Calculated properties

Q: What does r²SCAN+rVV10 give for Li6Al5H5 (R-3m, No. 166)?
A: The total magnetic moment per formula unit is 0.00 μB.

Q: What does PBEsol give for half-Heusler GdNiBi (remark: other calculations of this phase find no net moment)?
A: The total magnetic moment per formula unit is 7.00 μB.

Q: What does r²SCAN+U give for NiNbO4 (P2/c, No. 13)?
A: The magnetic moment per formula unit is 1.00 μB.

Task: estimate the r²SCAN+U result for LiMnP2O7 (C2, No. 5).
Answer: magnetic moment 0.00 μB per formula unit

Task: estimate the r2SCAN result for AlPa2GeTe2 (P-4m2, No. 115).
Answer: magnetic moment per formula unit 0.00 μB

Q: What does mBEEF give for Ba2Ag2CoO2Se2 (I4/mmm, No. 139) (remark: other calculations of this phase find no net moment)?
A: The total magnetic moment is 2.66 μB per formula unit.

Task: estimate the PBE result for La2ScTiO6 (I4/m, No. 87) (remark: another spin order may be lower).
Answer: net moment per formula unit 0.91 μB

Task: estimate the r2SCAN result for TiMnAs (Pnma).
Answer: net magnetic moment 2.06 μB per formula unit

Task: estimate the BEEF-vdW result for Pa2C2BrCl (P4mm, No. 99).
Answer: net magnetic moment 0.00 μB/formula unit

Q: What does r²SCANh give for NaGaS2 (I-42d)?
A: The magnetic moment per formula unit is 0.00 μB.

Task: estimate the HSE06 result for NdCuPb (P63/mmc, No. 194) (remark: not the ground state).
Answer: magnetic moment 3.07 μB per formula unit

Task: estimate the r2SCAN result for FeCo2Pt9 (P4/mmm).
Answer: magnetic moment 10.94 μB/formula unit

Task: estimate the r2SCAN result for Ti4Fe3RuRh3Sn4 (P-43m).
Answer: total magnetic moment 1.39 μB/formula unit

Task: estimate the r2SCAN result for ThIrSn (P-62m, No. 189).
Answer: net moment per formula unit 0.00 μB

Task: estimate the r2SCAN result for Fe4Rh4Ir5 (I4/m, No. 87).
Answer: net magnetic moment 0.00 μB per formula unit

Q: What does r2SCAN give for Na3GaS3 (P21/c)?
A: The magnetic moment per formula unit is 0.00 μB.

Q: What does PBE give for BaBeSbH (P3m1, No. 156)?
A: The net moment is 0.00 μB/formula unit.

Q: What does r2SCAN give for BaCo2Si2O8 (P1, No. 1) (remark: another spin order may be lower)?
A: The net magnetic moment is 8.00 μB per formula unit.

Q: What does HSE06+D3 give for YAgS2 (R3m, No. 160)?
A: The magnetic moment is 0.00 μB/formula unit.

Q: What does r2SCAN give for Ni3SnSb (P-6m2, No. 187)?
A: The magnetic moment is 0.00 μB per formula unit.

Q: What does r²SCANh give for In15ReSe16S8 (P1, No. 1)?
A: The total spin moment per formula unit is 0.00 μB.

Q: What does r2SCAN give for Mn2Fe3Pt2Ni3 (P4/mmm, No. 123) (remark: doubtful; another spin order may be lower)?
A: The total spin moment per formula unit is 5.36 μB.

Q: What does r²SCAN+rVV10 give for Ga11WSe30 (P1, No. 1) (remark: the magnetic order is undecided)?
A: The total spin moment is 1.00 μB/formula unit.

Task: estimate the r²SCAN+rVV10 result for ZnTeO4 (P21/c).
Answer: net moment 0.00 μB/formula unit

Task: estimate the r²SCAN+rVV10 result for pyrite-type gold diantimonide.
Answer: total magnetic moment 0.00 μB/formula unit

Task: estimate the r2SCAN result for La6MgIn (P4/mmm, No. 123).
Answer: magnetic moment per formula unit 0.00 μB

Task: estimate the r2SCAN result for VNiPd6 (P4/mmm, No. 123).
Answer: magnetic moment 0.00 μB/formula unit

Task: estimate the WC result for MnNiSeTe (P3m1) (remark: another spin order may be lower).
Answer: total magnetic moment per formula unit 3.21 μ_B

Q: What does r²SCAN+rVV10 give for K2HgSnTe4 (I-42m, No. 121)?
A: The total magnetic moment is 0.00 μB/formula unit.

Task: estimate the PBEsol result for LaMnSi (P4/nmm, No. 129).
Answer: magnetic moment 1.78 μB per formula unit

Q: What does PBEsol give for tetrataenite (NiFe)?
A: The total magnetic moment is 3.14 μB/formula unit.

Q: What does r²SCAN+rVV10 give for Mg3NiO4 (Cmmm, No. 65)?
A: The magnetic moment is 0.00 μB/formula unit.